Computed values

| compound | space group | functional | result |
|---|---|---|---|
| BaMg₆Al₆Ti₂O₂₀ | R3̄, No. 148 | r2SCANh | volume of the conventional unit cell (hexagonal axes) 1034 Å³; number of formula units Z 3 |
| TiS₂ | Cm, No. 8 | SCAN+rVV10 | unit cell volume 115.9 Å³; number of formula units Z 2; volume per atom 19.31 Å³ |
| Bi2IBr5 | P1 | PET-OMAD-S+D3(BJ) (machine-learned potential) | volume of the conventional unit cell 264.5 Å³; number of atoms in the cell 8 |
| CdCl2 | R-3m | DFT-LDA | cell volume (hexagonal axes, 9 atoms) 199.7 Å³ |
| MnPd₆Sb | P4/mmm, No. 123 | DFT (r2SCAN) | unit cell volume (Z = 1) 124.5 Å³ |
| ScSb3S6 | C2/m | r2SCAN+rVV10 | conventional cell volume 955.2 Å³; number of atoms in the cell 40 |
| TiAlN₂ | P3m1, No. 156 | MACE-MPA-0 (machine-learned potential) | cell volume V 135.3 Å³; number of atoms in the cell 12 |
| GaAlAsSb | Cm, No. 8 | DFT-LDA | unit cell volume 406.3 Å³; number of formula units Z 4 |